Simulation summary

the intermetallic Sc4HfCu5(110) surface (P4/mmm) (9.0 Å thick layer) was studied in r2SCAN meta-GGA, where its mean NN distance equals 2.636 Å, its extent of the slab's atomic coordinates along the surface normal equals 7.045 Å and its shortest interatomic distance d_min equals 2.603 Å. the CuF3H4N(311) surface (Fdd2) was studied in r2SCAN+rVV10 (remark: may be polar), where its surface formation energy equals 0.49 J m-2. Within DFT-LDA, intermetallic SrNiAuCd (R3m) (+4.5% (11-20) biaxial strain) is found to have a density of electronic states g(E) within roughly 0.2 eV on either side of the Fermi level of 0.474 states/eV per atom, an avg. Fermi velocity v_F of 5.198 10⁵ m/s and an average in-plane stress (tensile positive) of 3.453 GPa. Within r2SCAN + spin-orbit coupling, titanium oxide (TiO2) (Pbcn) is found to have a SOC-induced valence-band spin splitting of 0.00 meV, a coefficient α of the SOC-induced valence-band spin splitting of 0.00 eV Å, a SOC-induced conduction-band spin splitting of 0.00 meV and a spin-splitting coefficient α_CB of 0.00 eV Å. Substitutional F on the Se site in CdIn4P4Se (R3m) (at the allowed chemical potentials that minimize its formation energy) was studied in r2SCAN+rVV10 with HSE06 band edges (remark: further charges may be stable), where its formation energy for E_F in the middle of the band gap equals 0.83 eV. Substitutional Br on the O site in SiO2 glass (⟨E_f⟩ over sites, E_F − E_VBM = 0 eV, reservoirs: Br2 solid and O2 molecules) was studied in r2SCAN meta-GGA (remark: the same calculation in HSE06 failed its lab check; a learned potential made the glass), where its E_f (q = +1) equals 2.13 eV, its E_f (q = 0) equals 6.23 eV and its E_f (q = -1) equals 10.55 eV. As4Ge2Sr3 (P2/m) was studied in r2SCAN meta-GGA, where its theoretical band gap E_g equals 0.00 eV. TiAs (P-6m2) was studied in HSE06 hybrid DFT, where its lowest zone-center optical phonon frequency (negative if imaginary) equals 254.2 cm-1. Ba2SrAu3 (P-3m1) was studied in r2SCAN meta-GGA, where its enthalpy of formation equals -0.75 eV per atom. Within r2SCAN+rVV10, the orthorhombic GeMgN2(110) surface (remark: may be polar) is found to have a surface formation energy of 2.28 J m-2. AsBaCdF (P4/nmm) was studied in r2SCAN meta-GGA, where its electric field gradient (EFG) V_zz at arsenic nuclei equals 2.10 ×10²¹ V/m², its As-site field-gradient asymmetry parameter equals 0.00, its absolute value of eQV_zz/h at the arsenic nucleus equals 15.8 MHz, its highest-frequency As NQR line equals 7.88 MHz, its electric field gradient (EFG) V_zz at fluorine nuclei equals 0.056 ×10²¹ V/m² and its F-site field-gradient asymmetry parameter equals 0.00. Within r2SCAN meta-GGA, intermetallic La4RuIn (F-43m) is found to have a reflectance at 450 nm of 58 %, a reflectance at 550 nm of 59 %, a reflectance at 633 nm of 60 % and a reflectance at 650 nm of 59 %. thallium tantalum chloride (Tl6TaCl12) (R-3) was studied in r2SCAN+rVV10, where its electric field gradient (EFG) V_zz at thallium nuclei equals 10.2 ×10²¹ V/m², its Tl-site field-gradient asymmetry parameter equals 0.42, its electric field gradient (EFG) V_zz at tantalum nuclei equals 1.19 ×10²¹ V/m², its Ta-site field-gradient asymmetry parameter equals 0.00, its absolute value of eQV_zz/h at the tantalum nucleus equals 91.2 MHz and its highest-frequency Ta NQR line equals 19.5 MHz. copper zinc gallium sulfide (CuZn2GaS4) (I-42m) was studied in r2SCAN meta-GGA, where its single-crystal elastic constant C11 equals 112 GPa, its single-crystal elastic constant C12 equals 66.2 GPa, its single-crystal elastic constant C13 equals 67.0 GPa, its single-crystal elastic constant C33 equals 114 GPa, its single-crystal elastic constant C44 equals 51.7 GPa and its single-crystal elastic constant C66 equals 52.4 GPa. Within r2SCAN meta-GGA, yttrium hafnium nitride (YHf2N) (P63/mmc) is found to have a maximum zone-center phonon frequency without the nonanalytic correction of 475 cm-1, a frequency of the lowest-lying optical mode of 26 cm-1 and an in-phase vibration frequency of Y and its periodic replicas of 89 cm-1. intermetallic CoAu7 (I4/mmm) was studied in PET-OMat-S (machine-learned potential) (remark: not the ground state), where its enthalpy of formation equals 0.09 eV per atom. Within r2SCAN shifted to the HSE06 gap, AcF6H3 (R3m) is found to have an ordinary refractive index at 589 nm of 1.40 and a refractive index for 589 nm light polarised parallel to the c-axis of 1.39. Within GGA-PBEsol, W2CoPt2Si4 (P3m1) is found to have an enthalpy of formation of -0.05 eV per atom. intermetallic Sc4CoPd2 (R-3m) was studied in r2SCAN + spin-orbit coupling, where its magnetocrystalline anisotropy energy per unit volume equals 0.068 MJ/m³ and its MCA energy equals 0.057 meV per magnetic atom. Substitutional O on the P site in magnesium phosphide (MgP2) (P43212) (at (0.2, 0.72, 0.44) on the 8b Wyckoff position) was studied in r2SCAN with HSE06 band edges, where its number of unpaired electrons per defect of charge +1 equals 0.00, its number of unpaired electrons per defect of charge 0 equals 1 and its number of unpaired electrons per defect of charge -1 equals 0.00. cesium thallium tungsten chloride (CsTl2WCl8) (P2/m) was studied in r2SCAN+U+rVV10, where its E above hull equals 108 meV/atom and its density equals 4.54 g/cc. Within r2SCAN meta-GGA, V2GaSn2 (Cmce) is found to have an electric field gradient (EFG) V_zz at gallium nuclei of 13.7 ×10²¹ V/m², a Ga-site field-gradient asymmetry parameter of 0.46, an absolute value of eQV_zz/h at the gallium nucleus of 56.6 MHz and a highest-frequency Ga NQR line of 29.3 MHz. La2PdAu3Sn2 (P3m1) was studied in r2SCAN meta-GGA, where its volume-normalized absorption cross section of a small nanosphere in water (400–700 nm) equals 19 μm²/μm³ and its volume-normalized absorption cross section of a small nanosphere in water (700–1350 nm) equals 8.3 μm²/μm³. marinite FeLi2O8S2 was studied in r2SCAN+U shifted to the HSE06 gap, where its static index of refraction (electronic only) equals 1.60, its ε_inf equals 2.57, its index of refraction n for 589 nm light equals 1.62, its long-wavelength birefringence equals 0.008, its birefringence (λ = 589 nm) equals 0.008 and its Abbe number V_d equals 66. Within r2SCAN+D4, Ba4SSe3 (R-3m) is found to have an enthalpy of formation of -2.41 eV per atom. Within r2SCAN+U, MnO3Si clinopyroxene is found to have a NN Si–O separation of 1.60 Å and a NN Mn–O separation of 2.05 Å. Within r2SCAN meta-GGA, CGe3Si2 (P3m1) (-1% (10-10) biaxial strain) (remark: without LO-TO splitting) is found to have a highest Γ-point phonon frequency of 763 cm-1. Within r2SCAN+rVV10, rubidium samarium actinium telluride (Rb2SmAcTe4) (P2/m) (remark: 4f levels left out) is found to have an E above hull of 11 meV/atom, a density of 5.43 g/cc and an E_form (SOC) of -1.686 eV per atom. S2Se3Sr6Te (C2/m) was studied in r2SCAN+rVV10 and r2SCAN, where its Fröhlich coupling constant α for holes equals 2.10, its hole polaron binding energy equals 59 meV, its hole-polaron mass m_pol equals 0.87 m_0 and its average longitudinal optical (LO) phonon energy equals 27 meV. Within r2SCAN+rVV10, rubidium copper phosphide (Rb3Cu3P2) (R-3m) is found to have an electron effective mass of 0.45 m_0. Within r2SCAN meta-GGA, intermetallic V5Sn (Cmmm) is found to have an average Bader charge of V of 0.20 e and an average Bader charge of Sn of -0.99 e. Within r2SCAN meta-GGA, tantalum platinum antimonide (Ta6PtSb) (Pm-3) is found to have a DOS(E_F) (with SOC) of 1.44 per eV per atom.